{"compound": "K2Zn3RuF12", "space_group": "R-3m", "method": "DFT (r2SCAN)", "Nv at 300 K [cm⁻³]": 1.8e+21, "energy offset ΔE to the next same-spin valence band [eV]": 0.47, "depth of the opposite-spin valence-band top below the VBM [eV]": 0.55}
{"compound": "CaIrPd", "space_group": "Imma", "method": "DFT (r2SCAN)", "imaginary part of the dielectric constant due to interband transitions at 3 eV": 10, "imaginary part of the dielectric constant due to interband transitions at 5 eV": 5.3}
{"compound": "ZrNiAl-type TbPdAl", "system": "(112̄0) surface", "method": "DFT (r2SCAN)", "γ_surf [J/m2]": 1.4}
{"compound": "TiGeTe", "space_group": "P4/nmm", "method": "r2SCAN+rVV10", "nearest-neighbour Ge–Ge distance [Å]": 2.57, "NN Ti–Ge separation [Å]": 2.73, "NN Ti–Te separation [Å]": 2.85}